Calculated properties

Within DFT-r2SCAN, Na2PbS2 (P-3m1) is found to have a density of 4.326 g/cm³, a mean distance to the nearest neighbour of 2.789 Å, a lattice constant a of 4.443 Å, a lattice constant c of 7.124 Å and a mean distance from the Pb site to its 6 nearest neighbours of 3.064 Å.
Within r2SCAN+rVV10, a-Hf₀.₇₇Si₀.₂₃O₁.₃₃₃N₀.₄₄₄ (remark: a learned potential made the glass) is found to have a density of 8.198 g/cm³, a Young's modulus of 147.316 GPa, a mean coordination of the cations of 5.653, a mean bond length of 2.048 Å and a formation energy of -2.990 eV/atom.
Within r2SCAN+rVV10, Zn₂AsI (I4̄2d) is found to have a density of 5.16 g/cm³, an energy above competing phases of 3 meV/atom and a cohesive energy of 2.35 eV/atom.
GeTaS₄ (P2₁/m) was studied in r2SCAN+rVV10, where its density equals 5.32 g/cm³, its energy above competing phases equals 62 meV/atom, its cohesive energy equals 4.86 eV/atom and its states at Fermi level equals 0.19 per eV per atom.